| crystal | method | remark | result |
|---|---|---|---|
| Cmcm NiB(010) on P42/nmc HfO2(001) | r²SCAN+rVV10 | this method failed a lab check: work of separation | work of separation 0.64 J/m² |
| W(110)–PdCoO₂(011̄2) interface | r²SCAN+rVV10 | this method failed its lab check | work of separation 3.75 J/m²; work of adhesion (at most twice the metal's surface energy) 3.75 J/m²; contact angle 92 degrees |
| P63/mmc Os(0001) on Cmcm Hf3AlN(001) | r²SCAN+rVV10 | - | work of separation 4.78 J/m²; shortest distance across 2.46 Å; contact potential 1.23 eV |
| P63/mmc InSe(0001) on I41/amd TaBO4(110) | r²SCAN+rVV10 | - | work of separation 0.21 J/m²; shortest distance across 3.21 Å; interface dipole 0.12 eV |
| P4₂/mnm MgF₂(110) covered by Pnma YF₃(010) | r²SCAN+rVV10 | - | work of separation 0.80 J/m²; shortest distance across 1.90 Å; interface dipole -0.82 eV |
| Pm-3m TiIr3(110) on Pnma LaRhO3(100) | r²SCAN+rVV10 | this method failed a lab check: work of separation | work of separation 3.23 J/m² |
| Fm3̄m BaO(100) covered by P2₁/c As₂S₃(010) | r²SCAN+rVV10 | - | work of separation 0.57 J/m²; shortest distance across 1.76 Å; interface dipole 1.76 eV |
| Pm3̄m MgAg(110) covered by Fm3̄m CoSi₂(110), lattice match 3 | r²SCAN+rVV10 | - | work of separation 2.39 J/m²; shortest distance across 2.58 Å; contact potential 0.824 eV |
| Au(111)–TiSi(001) interface | r²SCAN+rVV10 | - | work of separation 2.71 J/m²; contact angle 0 degrees; spacing 1.77 Å |
| Pnnm FeSe₂(001) covered by R3̄c Al₂O₃(0001), lattice match 2 | r²SCAN+rVV10 | - | work of separation 0.614 J/m²; shortest distance across 2.49 Å; interface dipole 0.0722 eV |
| Fm3̄m Au(110) covered by I4₁/amd WB(001), lattice match 3 | r²SCAN+rVV10 | - | work of separation 2.61 J/m²; shortest distance across 2.12 Å; contact potential -0.391 eV |
| F4̄3m YNiSb(110) covered by R3̄m RbSmO₂(101̄4) | r²SCAN+rVV10 | - | work of separation 0.928 J/m²; shortest distance across 1.97 Å; interface dipole -2.62 eV |
| Fd3̄m LiGa(111) covered by I4/mmm In(101) | r²SCAN+rVV10 | - | work of separation 1.08 J/m²; shortest distance across 2.75 Å; contact potential 0.839 eV |
| P4̄m2 InGaAs₂(100) [zincblende (110)] covered by Immm Na₂PtO₂(011) | r²SCAN+rVV10 | - | work of separation 0.47 J/m²; shortest distance across 2.22 Å; interface dipole -1.77 eV |
| R3m Sb₂TeSe₂(0001) covered by Cmcm SrSn(010) | r²SCAN+rVV10 | this method failed a lab check: work of separation | work of separation 0.67 J/m² |
| Pm3̄m VRh₃(111) covered by P4/mmm MnIr(101) | r²SCAN+rVV10 | - | work of separation 5.32 J/m²; shortest distance across 2.62 Å; contact potential -0.132 eV |
| Fm3̄m CaO(100) covered by C2/c LaNbO₄(110) | r²SCAN+rVV10 | - | work of separation 0.80 J/m²; shortest distance across 2.32 Å; interface dipole 0.33 eV |
| Ru(0001)–graphite-structured C(0001) interface | r²SCAN+rVV10 | this method failed its lab check | work of separation 0.90 J/m²; work of adhesion (at most twice the metal's surface energy) 0.90 J/m²; contact angle 136 degrees |
| F4̄3m GaAs(110) covered by Fm3̄m SrF₂(110) | r²SCAN+rVV10 | - | work of separation 0.65 J/m²; shortest distance across 2.03 Å; interface dipole -2.79 eV |
| Fm3̄m MgO(100) covered by Pnnm RuSb₂(010), lattice match 2 | r²SCAN+rVV10 | - | work of separation 0.373 J/m²; shortest distance across 3.15 Å; interface dipole 0.354 eV |
| I41/amd Sn(100) on Fm-3m Ir2P(110), fit 4 | r²SCAN+rVV10 | - | work of separation 2.58 J/m²; shortest distance across 2.67 Å; contact potential -1.15 eV |
| Fm-3m Co(100) on Pm-3m SrTiO3(100) | r²SCAN+rVV10 | this method failed a lab check: work of separation | work of separation 1.92 J/m² |
| R-3m Sr3P2O8(0001) on R-3c LaAlO3(0001) | r²SCAN+rVV10 | - | work of separation 1.18 J/m²; shortest distance across 2.35 Å; interface dipole -1.28 eV |
| R3̄c AlF₃(011̄2) covered by Cmcm ScGe(001) | r²SCAN+rVV10 | this method failed a lab check: work of separation | work of separation 0.94 J/m² |
| P6₃/mcm Sc₅Ge₃(101̄0) covered by Pm3̄m ThTe(100) | r²SCAN+rVV10 | - | work of separation 2.61 J/m²; shortest distance across 2.86 Å; contact potential -0.624 eV |
| R3̄ Te₄O₉(0001) covered by P6₃mc PbI₂(0001) [4H polytype] | r²SCAN+rVV10 | - | work of separation 0.223 J/m²; shortest distance across 3.47 Å; interface dipole 0.0160 eV |
| Pnma Sb₂Se₃(100) covered by Fd3̄m Ti₂C(100) | r²SCAN+rVV10 | this method failed a lab check: work of separation | work of separation 2.10 J/m² |
| R-3m Ba2NF(10-11) on R-3m BaGeF6(01-12) | r²SCAN+rVV10 | - | work of separation 0.64 J/m²; shortest distance across 2.46 Å; interface dipole -1.28 eV |
| P4₂/nmc HfO₂(001) covered by Cmcm TiSi₂(010) | r²SCAN+rVV10 | this method failed a lab check: work of separation | work of separation 2.42 J/m² |
| Fm-3m HoTe(100) on Fm-3m ErAs(100) | r²SCAN+rVV10 | - | work of separation 0.62 J/m²; shortest distance across 2.82 Å; contact potential -0.74 eV |
| I41/a BaWO4(001) on I-42m Cu2HgGeS4(001) | r²SCAN+rVV10 | - | work of separation 0.65 J/m²; shortest distance across 2.23 Å; interface dipole -0.76 eV |
| P4mm BaTiO₃(100) covered by P6₃/mmc MgMoN₂(101̄2) | r²SCAN+rVV10 | - | work of separation 1.67 J/m²; shortest distance across 1.93 Å; interface dipole 0.25 eV |